In(101)/MgWO4(010) interface by r²SCAN+rVV10 -> vertical distance across the interface 2.82 Å